Simulation summary

crystal & symmetry & theory & result \\
\hline
TaMnB3 & Cmcm & r²SCAN & energy above the ground-state hull 16 meV atom⁻¹; energy of cohesion 6.58 eV/atom; N(EF) 0.26 per eV per atom; bare linear specific-heat coefficient γb 3.10 mJ/(mol K²); calculated density 10.01 g/cm3; SOC-corrected formation energy -0.623 eV/atom \\
Ni5SnSb & P4/mmm & r²SCAN & energy above the ground-state hull 61 meV atom⁻¹; energy of cohesion 4.24 eV/atom; N(EF) 0.50 per eV per atom; bare linear specific-heat coefficient γb 8.19 mJ/(mol K²); calculated density 9.12 g/cm3; SOC-corrected formation energy -0.087 eV/atom \\
ZrPd6Pt5 & Immm & r²SCAN & energy above the ground-state hull 43 meV atom⁻¹; energy of cohesion 5.24 eV/atom; N(EF) 1.07 per eV per atom; bare linear specific-heat coefficient γb 30.2 mJ/(mol K²); calculated density 15.27 g/cm3; SOC-corrected formation energy -0.347 eV/atom \\
Mg3InBi & Cmcm & r²SCAN+rVV10 & energy above the ground-state hull 82 meV atom⁻¹; energy of cohesion 2.27 eV/atom; N(EF) 0.31 per eV per atom; bare linear specific-heat coefficient γb 3.65 mJ/(mol K²); calculated density 5.48 g/cm3; SOC-corrected formation energy -0.129 eV/atom \\
Ru2Ir & Cmcm & r²SCAN & energy above the ground-state hull 0.0 meV atom⁻¹; energy of cohesion 6.63 eV/atom; N(EF) 0.78 per eV per atom; bare linear specific-heat coefficient γb 5.52 mJ/(mol K²); calculated density 15.91 g/cm3; SOC-corrected formation energy -0.063 eV/atom \\
Hf4Fe3Zn & P4/mmm & r²SCAN & energy above the ground-state hull 56 meV atom⁻¹; energy of cohesion 5.28 eV/atom; N(EF) 0.47 per eV per atom; bare linear specific-heat coefficient γb 8.80 mJ/(mol K²); calculated density 12.16 g/cm3; SOC-corrected formation energy -0.173 eV/atom \\
PaZrSe4 & C2/m & r²SCAN+rVV10 & energy above the ground-state hull 75 meV atom⁻¹; energy of cohesion 5.47 eV/atom; N(EF) 0.49 per eV per atom; bare linear specific-heat coefficient γb 6.96 mJ/(mol K²); calculated density 6.24 g/cm3; SOC-corrected formation energy -1.535 eV/atom \\
V4GaAsN2 & P-6m2 & r²SCAN & energy above the ground-state hull 95 meV atom⁻¹; energy of cohesion 5.09 eV/atom; N(EF) 0.55 per eV per atom; bare linear specific-heat coefficient γb 10.32 mJ/(mol K²); calculated density 6.60 g/cm3 \\
MgGaAl & Pnma & r²SCAN & energy above the ground-state hull 0.0 meV atom⁻¹; energy of cohesion 2.83 eV/atom; N(EF) 0.28 per eV per atom; bare linear specific-heat coefficient γb 2.01 mJ/(mol K²); calculated density 3.66 g/cm3 \\
Sc3IrGa2Al3 & P-62m & r²SCAN & energy above the ground-state hull 0.0 meV atom⁻¹; energy of cohesion 4.84 eV/atom; N(EF) 0.32 per eV per atom; bare linear specific-heat coefficient γb 6.84 mJ/(mol K²); calculated density 5.75 g/cm3; SOC-corrected formation energy -0.873 eV/atom \\
V5WRu4 & P4/mmm & r²SCAN & energy above the ground-state hull 26 meV atom⁻¹; energy of cohesion 5.94 eV/atom; N(EF) 0.87 per eV per atom; bare linear specific-heat coefficient γb 20.6 mJ/(mol K²); calculated density 10.28 g/cm3; SOC-corrected formation energy -0.282 eV/atom \\
ordered Sr0.5Ca0.5Zn & Amm2 & r²SCAN & energy above the ground-state hull 24 meV atom⁻¹; energy of cohesion 1.92 eV/atom; N(EF) 0.77 per eV per atom; bare linear specific-heat coefficient γb 3.64 mJ/(mol K²); calculated density 3.72 g/cm3 \\